Calculations on BeLiB2N3 (Cm) with DD-r²SCANH yield a DD-r²SCANH E_g(min. direct) − E_g(fundamental) of 0.40 eV.
Calculations on CrNi3 (I4/mmm) with r2SCAN yield a ρ_calc of 8.68 g/cm3, a ΔE vs. competing phases of 21 meV per atom, a cohesive energy E_c of 4.34 eV/atom and a DOS(E_F) of 1.15 per eV per atom.
With r2SCAN, we obtain for Bi2MgPtO6 (P21/c) a ρ_calc of 9.68 g/cm3, a ΔE vs. competing phases of 20 meV per atom and a cohesive energy E_c of 4.34 eV/atom.
With r²SCAN+rVV10, we obtain for CsZnH3 (Immm) a ΔE_f of -0.2 eV/atom.
Calculations on CrI2 (chromium diiodide) (I41/amd) with r²SCAN+rVV10 yield a ρ_calc of 5.09 g/cm3, a ΔE vs. competing phases of -19 meV per atom and a cohesive energy E_c of 2.81 eV/atom. When CrI2 (phase not stated) is measured, the density is 5.2 g/cm³ and the cohesive energy is 2.65 eV per atom (heats of formation).
With r2SCAN, we obtain for TlBSe3 (Cc) a ρ_calc of 5.97 g/cm3, a ΔE vs. competing phases of 5 meV per atom and a cohesive energy E_c of 3.47 eV/atom.
Calculations on Cr2WB3 (Cmcm) with PBE+rVV10L (remark: doubtful: it includes the strain energy of another functional's geometry) yield a ΔE_f of -0.5 eV/atom.
Calculations on In(Pb) in CdPbSSe (R3m) (on 1 of 7 sublattice sites) with PBEsol yield a theoretical HOMO-LUMO gap of 0.000 eV.